{"compound": "orthorhombic LaGaO₃(100)/cubic La₂O₃(110)", "method": "r2SCAN+rVV10", "work of separation [J m-2]": 1.70, "closest atomic contact across the interface [Å]": 2.01, "interface dipole [eV]": 2.05}
{"compound": "Bi₂OS₂", "space_group": "P4/nmm, No. 129", "system": "V_{Bi} center, site 2c at 0.25 0.25 0.63, in the growth that favours it most", "method": "r2SCAN+rVV10 with HSE06 band edges", "remark": "further charges may be stable", "formation energy (EF = Eg/2) [eV]": 1.51}
{"compound": "La₂Rh₃Cu₇", "space_group": "P2/m, No. 10", "method": "r²SCAN", "N(EF) [per eV per atom]": 0.39}
{"compound": "zinc tin diphosphide (ZnSnP₂)", "space_group": "P4̄m2, No. 115", "method": "HSE06+SOC", "undoped electrical conductivity over relaxation time at 600 K [×10¹⁸ per Ω m s]": 2.5e-05, "undoped electrical conductivity over relaxation time at 900 K [×10¹⁸ per Ω m s]": 0.0032}
{"compound": "BiMgCo₃O₈", "space_group": "R3̄m, No. 166", "method": "r2SCAN+U", "average partial charge on bismuth by Bader partitioning [e]": 2.49, "average partial charge on magnesium by Bader partitioning [e]": 1.77, "average partial charge on cobalt by Bader partitioning [e]": 1.47, "average partial charge on oxygen by Bader partitioning [e]": -1.08}
{"compound": "La₂Ni₂In₃", "space_group": "C2/m, No. 12", "method": "r²SCAN", "In 5s orbital occupancy per atom": 1.1, "barycentre of the filled part of the In 5s band referenced to the Fermi energy [eV]": -5.89, "In 5p orbital occupancy per atom": 2.1, "barycentre of the filled part of the In 5p band referenced to the Fermi energy [eV]": -2.64}
{"compound": "Ca₂Au₃Ga", "space_group": "R3̄m, No. 166", "method": "GGA-PBEsol", "second-order elastic constant C33 [GPa]": 141.4, "second-order elastic constant C44 [GPa]": 28.00, "Poisson's ratio (Hill)": 0.346, "longitudinal acoustic velocity (polycrystalline average) [km s⁻¹]": 3.528, "S-wave velocity of the polycrystalline material [km s⁻¹]": 1.714, "Debye temperature derived from elastic moduli [K]": 210.7}
{"compound": "BaLaCo₂O₅", "space_group": "P4/mmm, No. 123", "method": "HSE", "net magnetization [μB/atom]": 0.8}